Simulation summary

With r2SCAN, we obtain for ordered Mn5Ge1.5Si1.5 (P-62m) a G of 76 GPa and a Young's modulus of 191 GPa. With r2SCAN+U, we obtain for Fe1 O5 Sb1 Sr1 (Pbam) a G of 60 GPa and a Young's modulus of 155 GPa. With r2SCAN, we obtain for cesium oxalate (Cs2C2O4) (P21/c) a G of 9.4 GPa, a Young's modulus of 24.8 GPa, a Poisson coefficient of 0.32, a D_calc of 3.79 g/cm³, an inverse volume compressibility of 23.5 GPa and a Ranganathan–Ostoja-Starzewski anisotropy index of 0.21. With r2SCAN+rVV10, we obtain for Nb1 S4 Sc1 (C2/m) a G of 26.9 GPa, a Young's modulus of 65.5 GPa, a Poisson coefficient of 0.22, a D_calc of 3.49 g/cm³, an inverse volume compressibility of 31.3 GPa and a Ranganathan–Ostoja-Starzewski anisotropy index of 4.0. Calculations on Sc2GaS4 (Fd-3m) with r2SCAN yield a G of 36.0 GPa, a Young's modulus of 93.3 GPa, a Poisson coefficient of 0.29, a D_calc of 3.33 g/cm³, an inverse volume compressibility of 75.7 GPa and a Ranganathan–Ostoja-Starzewski anisotropy index of 0.01. Calculations on PtSnS3 (Pnma) with r2SCAN+rVV10 yield a G of 23.6 GPa, a Young's modulus of 59.3 GPa, a Poisson coefficient of 0.25, a D_calc of 6.58 g/cm³, an inverse volume compressibility of 34.7 GPa and a Ranganathan–Ostoja-Starzewski anisotropy index of 3.6. With r2SCAN, we obtain for Nb2 Rh1 W1 (P4/mmm) a G of 73.9 GPa, a Young's modulus of 201 GPa, a Poisson coefficient of 0.36, a D_calc of 12 g/cm³, an inverse volume compressibility of 236 GPa and a Ranganathan–Ostoja-Starzewski anisotropy index of 0.10. Calculations on cadmium sulfite (CdSO3) (R-3) with r2SCAN yield a G of 19.1 GPa, a Young's modulus of 51.7 GPa, a Poisson coefficient of 0.35, a D_calc of 4.48 g/cm³, an inverse volume compressibility of 58.2 GPa and a Ranganathan–Ostoja-Starzewski anisotropy index of 1.2.